| Crystal | Symmetry | System | Method | Result | expt. |
|---|---|---|---|---|---|
| orthorhombic ordered Mg₀.₅Zn₁.₅Ga | Immm | - | r²SCAN | energy above hull 36 meV/atom; cohesive energy 2.02 eV/atom; states at Fermi level 0.26 per eV per atom; unenhanced Sommerfeld coefficient 1.80 mJ/(mol K²); density 5.91 g/cm³ | - |
| trigonal BaSc₂P₂ | P-3m1 | - | r2SCAN+rVV10 | energy above hull 97 meV/atom; cohesive energy 4.84 eV/atom; states at Fermi level 0.53 per eV per atom; unenhanced Sommerfeld coefficient 6.20 mJ/(mol K²); density 3.73 g/cm³ | - |
| orthorhombic ThCoGa₄ | Cmcm | - | r²SCAN | energy above hull 9 meV/atom; cohesive energy 4.13 eV/atom; states at Fermi level 0.40 per eV per atom; unenhanced Sommerfeld coefficient 5.70 mJ/(mol K²); density 8.94 g/cm³; formation energy with spin-orbit coupling -0.464 eV/atom | - |
| Cu6CoO8 | Fm-3m | - | r2SCAN+U | energy above hull 90 meV/atom; states at Fermi level 0.23 per eV per atom; unenhanced Sommerfeld coefficient 8.1 mJ/(mol K²); density 5.13 g/cm³ | - |
| monoclinic TiTa₂Se₄ | C2/m | - | PBEsol+DMFT | electronic heat capacity coefficient γ 37.737 mJ/(mol K²) | - |
| monoclinic Ni₄V₄SbTe₇ | Pm | double counting: fixed, bands: pbesol, kelvin: 600 | PBEsol+DMFT at 600 K with a fixed double counting | magnetic ions' share of the states at the poorer edge of the gap by DMFT, taken as 0 if there is no gap or a wide band sets it 0.00 %; electronic heat capacity coefficient by DMFT 56 mJ/(mol K²) | - |
| Co8N | Fm-3m | (111) surface, 8.2 Å film | PBEsol+DMFT | electronic heat capacity coefficient γ 189.99 mJ/(mol K²) | - |
| tetragonal Y₅ZnSe₄ | I4/m | - | r²SCAN | energy above hull 0.0 meV/atom; cohesive energy 4.95 eV/atom; states at Fermi level 0.30 per eV per atom; unenhanced Sommerfeld coefficient 7.2 mJ/(mol K²); density 5.64 g/cm³ | - |
| orthorhombic Ir₂Co₄Ni | Imm2 | - | PBEsol+DMFT | electronic heat capacity coefficient γ 80.85 mJ/(mol K²) | - |
| cubic niobium monoxide | Pm-3m | - | r2SCAN with the coupling to phonons | Sommerfeld coefficient γ in r2SCAN, with any correction for spin-orbit coupling 2.47 mJ/(mol K²) | Sommerfeld coefficient = 2.48 mJ/(mol K²) (ordered defect NaCl) |
| orthorhombic BaPd₅Bi₂ | Immm | - | r²SCAN | energy above hull 66 meV/atom; cohesive energy 3.79 eV/atom; states at Fermi level 0.48 per eV per atom; unenhanced Sommerfeld coefficient 9.12 mJ/(mol K²); density 10.26 g/cm³; formation energy with spin-orbit coupling -0.372 eV/atom | - |
| cubic TaW | Fd-3m | - | r²SCAN | lowest optical phonon at the zone centre (negative if imaginary) 164.5 cm⁻¹; mean linear thermal expansion coefficient at 300 K 5.292 10⁻⁶/K; mean Grüneisen parameter at 300 K 1.714; heat capacity at constant pressure at 300 K 49.10 J/(mol K); entropy at 298.15 K 70.30 J/(mol K) | - |